DFT results

[DFT (PBE)] KGeClF2 (space group P21/m): conventional cell volume = 243.3 Å³, number of formula units Z = 2
[DFT (PBEsol)] La2Si3N4O3 (space group P-421m): conventional cell volume (Z = 2) = 308.2 Å³
[r²SCAN+rVV10] Ga2OSe2 (space group P-3m1): conventional cell volume = 111.2 Å³, number of atoms in the cell = 5
[r2SCAN meta-GGA] Cu3Co3O8 (space group P-4m2): conventional cell volume = 267.7 Å³, number of formula units Z = 2, volume per atom = 9.560 Å³
[r2SCAN meta-GGA] Cs3SbBr2F6 (space group C2/m): conventional cell volume = 803.8 Å³, number of formula units Z = 2
[GFN1-xTB (tight binding)] CoNi3Si8 (space group Pmmm): conventional cell volume = 174.8 Å³, number of atoms in the cell = 12
[DFT (PBE)] Rh3Ga (space group P63/mmc): conventional cell volume (Z = 2) = 113.2 Å³, volume per atom = 14.15 Å³
[r²SCAN+rVV10] Rb5Bi2Sb2 (space group C2/m): conventional cell volume (Z = 2) = 801.4 Å³, volume per atom = 44.52 Å³